Calculated properties

Crystal & Space group & Case & Method & Remark & Result \\
\hline
ordered Mg₀.₂Hg₀.₄Cd₀.₄Se & I4̄m2 & neutral Cd vacancy (VCd), Cd-rich conditions & r2SCAN+rVV10 & - & change of net moment 0.0 μB \\
KAuS₅ & Ibam & Au vacancy (VAu), under the most favorable growth conditions for the defect & r2SCAN with HSE06 band edges & From another starting structure this defect rearranged the whole cell, so a lower form exists, its energies are upper limits, and its levels may be wrong & formation energy with Fermi level at valence band top (charge +1) 0.28 eV; formation energy with Fermi level at valence band top (charge 0) 1.04 eV; formation energy with Fermi level at valence band top (charge -1) 2.18 eV \\